With DFT (r2SCAN), we obtain for rhombohedral elemental antimony a unit cell volume (hexagonal axes) of 189.0 Å³ and a number of atoms in the cell of 6.

With PBE0, we obtain for anosovite-type tritantalum pentanitride a unit cell volume (Z = 4) of 407.0 Å³.

With DFT (r2SCAN), we obtain for orthorhombic CaIr2O5 (space group Pbam, orthorhombic) a unit cell volume (Z = 4) of 360.6 Å³ and a volume per atom of 11.27 Å³.

With MACE-MPA-0 (machine-learned potential), we obtain for orthorhombic In5N2As3 (space group Imm2, orthorhombic) a unit cell volume of 462.4 Å³, a number of atoms in the cell of 20 and a volume per atom of 23.12 Å³.

Calculations on InGeGaTe3 (space group C2) with DFT (r2SCAN) yield a unit cell volume (12 atoms) of 328.6 Å³.

Calculations on tetragonal TaMo2 (space group I4/mmm, tetragonal) with PET-OMAD-S (machine-learned potential) yield a unit cell volume (Z = 2) of 96.06 Å³ and a volume per atom of 16.01 Å³.

Calculations on tetragonal Ti4CoHg (space group P4/mmm, tetragonal) with WC yield a unit cell volume (6 atoms) of 94.90 Å³.

With DFT (r2SCAN), we obtain for rock-salt silver(I) bromide (space group Fm-3m, cubic) a unit cell volume of 193.7 Å³ and a number of atoms in the cell of 8.

Calculations on orthorhombic BaSrI4 (space group P2_12_12_1, orthorhombic) with HSEsol yield a unit cell volume of 1034 Å³ and a number of formula units Z of 4.

With rVV10, we obtain for orthorhombic InAlPAs (space group Pmm2, orthorhombic) a unit cell volume (4 atoms) of 100.7 Å³ and a volume per atom of 25.17 Å³.

Calculations on monoclinic Co3PtCu8Al2 (space group Pm, monoclinic) with hybrid DFT (HSE06) (remark: doubtful: the cell isn't fully relaxed) yield a unit cell volume of 179.9 Å³, a number of formula units Z of 1 and a volume per atom of 12.85 Å³.

Calculations on AlB3N4 (space group Imm2) with MACE-MPA-0+D3(BJ) (machine-learned potential) yield a unit cell volume of 150.7 Å³ and a number of formula units Z of 2.